Simulation summary

| formula | symmetry | theory | resistivity at 300 K (a) [μΩ cm] | resistivity at 300 K (c) [μΩ cm] |
|---|---|---|---|---|
| BaRh₂P₂ | I4/mmm | r²SCAN | 32 | 48 |
| Sc₂PdAl₈ | P4/mmm | r²SCAN | 8.9 | 25 |
| niobium gallium carbide MAX phase | - | r²SCAN | 19 | 52 |
| Zr₂Pd₂CuAgIn₂ | P4̄m2 | r²SCAN | 33 | 36 |